Simulation summary

With r2SCAN+rVV10, we obtain for TiCs3Te3 [C2/m] an avg. Bader vol. (Cs) of 41.6 Å3, an avg. Bader vol. (Ti) of 13.8 Å3 and an avg. Bader vol. (Te) of 57.4 Å3.
With DFT-r2SCAN, we obtain for InMnNb6 [Pm-3] an avg. Bader vol. (Nb) of 17.8 Å3, an avg. Bader vol. (Mn) of 16.4 Å3 and an avg. Bader vol. (In) of 20.8 Å3.
Calculations on Cu2NiS3 [Imm2] with DFT-r2SCAN yield an avg. Bader vol. (Cu) of 12.6 Å3, an avg. Bader vol. (Ni) of 11.9 Å3 and an avg. Bader vol. (S) of 21.5 Å3.
With DFT-r2SCAN, we obtain for Mg2HfPd3 [Cmmm] an avg. Bader vol. (Mg) of 5.7 Å3, an avg. Bader vol. (Hf) of 13.4 Å3 and an avg. Bader vol. (Pd) of 25.2 Å3.
Calculations on In2PtK2O6 [C2/m] with DFT-r2SCAN yield an avg. Bader vol. (K) of 18.9 Å3, an avg. Bader vol. (Pt) of 13.1 Å3, an avg. Bader vol. (In) of 12.3 Å3 and an avg. Bader vol. (O) of 14.5 Å3.
With r2SCAN+U, we obtain for Fe2MgO4 [Cmcm] an avg. Bader vol. (Mg) of 4.8 Å3, an avg. Bader vol. (Fe) of 7.4 Å3 and an avg. Bader vol. (O) of 12.1 Å3.
With DFT-r2SCAN, we obtain for SrSiB2O6 [R-3] an avg. Bader vol. (Sr) of 16.4 Å3, an avg. Bader vol. (Si) of 2.5 Å3, an avg. Bader vol. (B) of 1.5 Å3 and an avg. Bader vol. (O) of 13.3 Å3.
With DFT-r2SCAN, we obtain for YMnRuC2 [I-4m2] an avg. Bader vol. (Y) of 14.8 Å3, an avg. Bader vol. (Mn) of 9.4 Å3, an avg. Bader vol. (Ru) of 14.3 Å3 and an avg. Bader vol. (C) of 12.7 Å3.
With DFT-r2SCAN, we obtain for Cu2HfMg [Fm-3m] an avg. Bader vol. (Mg) of 5.5 Å3, an avg. Bader vol. (Hf) of 15.6 Å3 and an avg. Bader vol. (Cu) of 20.7 Å3.
With DFT-r2SCAN, we obtain for Rh5MgLa2B2 [P4/mbm] an avg. Bader vol. (La) of 18.1 Å3, an avg. Bader vol. (Mg) of 6.2 Å3, an avg. Bader vol. (Rh) of 19.7 Å3 and an avg. Bader vol. (B) of 8.1 Å3.
With r2SCAN+rVV10, we obtain for C22H32CdN12O10 [P-1] an avg. Bader vol. (Cd) of 14.4 Å3, an avg. Bader vol. (C) of 8.5 Å3, an avg. Bader vol. (O) of 17.3 Å3, an avg. Bader vol. (N) of 13.1 Å3 and an avg. Bader vol. (H) of 4.5 Å3.
Calculations on Tl3Br7Cl [Cm] with r2SCAN+rVV10 yield an avg. Bader vol. (Tl) of 21.1 Å3, an avg. Bader vol. (Br) of 36.8 Å3 and an avg. Bader vol. (Cl) of 29.6 Å3.
Calculations on GaZnAg6Sr2 [C2/m] with DFT-r2SCAN yield an avg. Bader vol. (Sr) of 21.5 Å3, an avg. Bader vol. (Ag) of 25.5 Å3, an avg. Bader vol. (Zn) of 18.9 Å3 and an avg. Bader vol. (Ga) of 21.3 Å3.
With DFT-r2SCAN, we obtain for Zn3Rh4La2 [Cmce] an avg. Bader vol. (La) of 20.2 Å3, an avg. Bader vol. (Rh) of 19.7 Å3 and an avg. Bader vol. (Zn) of 13.9 Å3.
Calculations on Mg2Ca6Sr [C2/m] with DFT-r2SCAN yield an avg. Bader vol. (Sr) of 28.7 Å3, an avg. Bader vol. (Ca) of 27.7 Å3 and an avg. Bader vol. (Mg) of 77.5 Å3.
With DFT-r2SCAN, we obtain for Ru5Sc6Sb [Immm] an avg. Bader vol. (Sc) of 10.3 Å3, an avg. Bader vol. (Ru) of 23.6 Å3 and an avg. Bader vol. (Sb) of 27.0 Å3.
With DFT-r2SCAN, we obtain for CuMnS2 [P-4m2] an avg. Bader vol. (Cu) of 13.2 Å3, an avg. Bader vol. (Mn) of 12.9 Å3 and an avg. Bader vol. (S) of 24.9 Å3.
With DFT-r2SCAN, we obtain for TaHfBa2S6 [R-3m] an avg. Bader vol. (Ba) of 27.2 Å3, an avg. Bader vol. (Hf) of 12.0 Å3, an avg. Bader vol. (Ta) of 12.0 Å3 and an avg. Bader vol. (S) of 27.4 Å3.
Calculations on Ba3Rh4Ga4 [I-43m] with DFT-r2SCAN yield an avg. Bader vol. (Ba) of 26.0 Å3, an avg. Bader vol. (Rh) of 22.3 Å3 and an avg. Bader vol. (Ga) of 19.8 Å3.
With r2SCAN+rVV10, we obtain for Bi2Mg4RbAs [P4/mmm] an avg. Bader vol. (Rb) of 30.8 Å3, an avg. Bader vol. (Mg) of 7.9 Å3, an avg. Bader vol. (Bi) of 62.3 Å3 and an avg. Bader vol. (As) of 48.9 Å3.
With DFT-r2SCAN, we obtain for In2Au9La [R-3m] an avg. Bader vol. (La) of 22.2 Å3, an avg. Bader vol. (Au) of 20.3 Å3 and an avg. Bader vol. (In) of 21.2 Å3.
Calculations on In4AgRh3 [R-3m] with DFT-r2SCAN yield an avg. Bader vol. (Rh) of 18.7 Å3, an avg. Bader vol. (Ag) of 17.3 Å3 and an avg. Bader vol. (In) of 15.9 Å3.
With DFT-r2SCAN, we obtain for Zr2HfN3 [Immm] an avg. Bader vol. (Hf) of 11.0 Å3, an avg. Bader vol. (Zr) of 11.6 Å3 and an avg. Bader vol. (N) of 12.4 Å3.
With DFT-r2SCAN, we obtain for Pt2AuAl [P4/mmm] an avg. Bader vol. (Pt) of 19.9 Å3, an avg. Bader vol. (Au) of 17.2 Å3 and an avg. Bader vol. (Al) of 4.3 Å3.
Calculations on ZrPd5Au6 [Cmmm] with DFT-r2SCAN yield an avg. Bader vol. (Zr) of 12.2 Å3, an avg. Bader vol. (Pd) of 15.7 Å3 and an avg. Bader vol. (Au) of 18.0 Å3.
With DFT-r2SCAN, we obtain for Mn5LaSi3 [Cmcm] an avg. Bader vol. (La) of 22.3 Å3, an avg. Bader vol. (Mn) of 13.5 Å3 and an avg. Bader vol. (Si) of 20.1 Å3.
With r2SCAN+U, we obtain for Sn2CeTlBr8 [P2/m] an avg. Bader vol. (Tl) of 32.5 Å3, an avg. Bader vol. (Ce) of 21.4 Å3, an avg. Bader vol. (Sn) of 24.8 Å3 and an avg. Bader vol. (Br) of 41.9 Å3.
With r2SCAN+rVV10, we obtain for C16H30CrO4P2 [P-1] an avg. Bader vol. (Cr) of 8.4 Å3, an avg. Bader vol. (H) of 6.6 Å3, an avg. Bader vol. (C) of 10.0 Å3, an avg. Bader vol. (P) of 10.5 Å3 and an avg. Bader vol. (O) of 19.8 Å3.
With r2SCAN+rVV10, we obtain for BeRbAs [C2/m] an avg. Bader vol. (Rb) of 28.8 Å3, an avg. Bader vol. (Be) of 3.2 Å3 and an avg. Bader vol. (As) of 46.0 Å3.
Calculations on TiNi2ZnAl4 [I4/mmm] with DFT-r2SCAN yield an avg. Bader vol. (Ti) of 11.8 Å3, an avg. Bader vol. (Ni) of 19.8 Å3, an avg. Bader vol. (Zn) of 17.6 Å3 and an avg. Bader vol. (Al) of 9.8 Å3.
With DFT-r2SCAN, we obtain for ScCoPdZn [F-43m] an avg. Bader vol. (Sc) of 9.9 Å3, an avg. Bader vol. (Co) of 15.4 Å3, an avg. Bader vol. (Pd) of 20.0 Å3 and an avg. Bader vol. (Zn) of 13.6 Å3.
With DFT-r2SCAN, we obtain for Ni2Cu3Al3 [P-62m] an avg. Bader vol. (Ni) of 18.4 Å3, an avg. Bader vol. (Cu) of 14.3 Å3 and an avg. Bader vol. (Al) of 6.2 Å3.